First-principles data

PBE run on BaYCu2O5 (P4/mmm, #123) finished: a = 3.892 Å, lattice parameter c = 7.560 Å
r²SCAN+rVV10 run on HgAu2SiTe4 (I-4, #82) finished: theoretical smallest direct band-gap energy Eg,dir = 1.26 eV
PBEsol run on zinc-blende ZnS (F-43m, #216), under biaxial strain of +1.6% in the (001) plane, other dimensions fixed finished: average electron effective mass = 0.16 mₑ; vs experiment: unstrained ZnS (cubic, F-43m): electron mass = 0.34 m_e
r2SCAN run on BaTl2 (P6_3/mmc, #194) finished: net spin moment = 0.00 Bohr magnetons per atom